1. (110) cubic AlCoFe2 surface in F-43m, #216, slab thickness = 9.9 Å: optB86b-vdW (remark: doubtful: it includes the strain energy of another functional's geometry) surface energy 2.61 J/m^2
2. (116) chalcopyrite-type zinc tin antimonide surface: r2SCAN+rVV10 surface energy 0.67 J/m^2
3. Sc3Fe2Si3 in Cmcm, (100) surface, ending in Sc3Fe2Si3 over Sc3Fe2Si3: DFT-r2SCAN surface energy 2.02 J/m^2
4. (011) orthorhombic BaGa2Se4 surface in Cccm, #66, terminated by 2 Se over BaGa2: r2SCAN+rVV10 surface energy 0.37 J/m^2
5. (10-11) trigonal Cr2O6W surface in P-31m, #162: DFT-r2SCAN surface energy 1.60 J/m^2
6. (110) cubic AlLaO6SrTi surface in F-43m, #216: DFT-r2SCAN (remark: may be polar) surface energy 4.16 J/m^2
7. (010) orthorhombic mercury sulfide surface in Pnma, #62: DFT-r2SCAN surface energy 0.10 J/m^2
8. (11-20) rhombohedral MoV6 surface in R-3, #148, slab thickness = 16.7 Å: vdW-DF-cx (remark: doubtful: it includes the strain energy of another functional's geometry) surface energy 3.24 J/m^2
9. (031) monoclinic Bi3Co surface in P2_1/c, #14: r2SCAN+rVV10 surface energy 0.34 J/m^2
10. ScZrRuGa in P4mm, (110) surface, 6.9 Å film: DFT-r2SCAN surface energy 1.77 J/m^2
11. (11-20) hexagonal PRbZn surface in P-6m2, #187, slab thickness = 6.1 Å: r2SCAN+D3(BJ) surface energy 0.63 J/m^2
12. (100) tetragonal Al2Y3Zn surface in P4/mmm, #123, terminated by half a layer of ZnAl2 over 3 Y: DFT-r2SCAN surface energy 1.42 J/m^2
13. (110) tetragonal O4Sn2Ti surface in P4_2/mbc, #135: r2SCAN+rVV10 surface energy 0.42 J/m^2
14. (10-12) hexagonal Si5Sr4Zn3 surface in P6_3/mmc, #194: DFT-r2SCAN surface energy 1.04 J/m^2
15. (111) orthorhombic chlorine pentafluoride surface in Pnma, #62: DFT-r2SCAN surface energy 0.02 J/m^2
16. (101) tetragonal At6CdFr2Sr surface in I4/m, #87: r2SCAN+rVV10 (remark: may be polar) surface energy 0.39 J/m^2
17. (110) orthorhombic CaO9W3 surface in Cmcm, #63: DFT-r2SCAN surface energy 0.87 J/m^2
18. (010) orthorhombic B4MoY surface in Pbam, #55, terminated by B over B and Y: DFT-r2SCAN surface energy 2.77 J/m^2
19. Sb4(P2Se6)3 in P21/c, (100) surface, ending in 2 Se over Se: r2SCAN+rVV10 surface energy 0.43 J/m^2
20. (112) chalcopyrite zinc tin nitride surface in I-42d, #122: DFT-PBEsol surface energy 1.86 J/m^2
21. (101) tetragonal Ba5GaZn4 surface in P4/mmm, #123, slab thickness = 11.7 Å: DFT-HSE06 (remark: doubtful: it includes the strain energy of another functional's geometry) surface energy 0.58 J/m^2
22. (010) orthorhombic Rh5Si3 surface in Pbam, #55, slab thickness = 15.2 Å: DFT-r2SCAN surface energy 2.03 J/m^2
23. (010) orthorhombic magnesium ditelluride surface in Pnnm, #58, slab thickness = 14.1 Å: DFT (LDA) (remark: doubtful: it includes the strain energy of another functional's geometry) surface energy 0.42 J/m^2
24. (02-21) trigonal Ga3Pt2 surface in P-3m1, #164: DFT-r2SCAN surface energy 1.01 J/m^2
25. (12-32) rhombohedral O12W6Zn surface in R-3, #148: DFT-r2SCAN surface energy 2.24 J/m^2
26. TiCoNiCu in P4mm, (110) surface, 4.2 Å film: DFT (LDA) (remark: doubtful: it includes the strain energy of another functional's geometry) surface energy 2.17 J/m^2
27. (001) monoclinic lithium metavanadate surface in C2/c, #15: DFT-r2SCAN (remark: perhaps lowered by a distortion) surface energy 0.60 J/m^2
28. (11-20) rhombohedral CdSeTeZn surface in R3m, #160: r2SCAN+rVV10 surface energy 0.45 J/m^2
29. (001) monoclinic Co4Ga3Hf2 surface in C2/m, #12, slab thickness = 7.8 Å: DFT-r2SCAN (remark: doubtful: the cells may be in different spin or electronic states, so their differences needn't come from the stated change) surface energy 1.57 J/m^2
30. cubic SrTiO3 in Pm-3m, (210) surface: DFT-r2SCAN surface energy 1.25 J/m^2
31. (103) tetragonal B2Co2Nd surface in I4/mmm, #139, terminated by Co over NdB2: DFT-r2SCAN surface energy 2.08 J/m^2
32. (100) orthorhombic N3WY surface in Pnma, #62: DFT-r2SCAN surface energy 0.75 J/m^2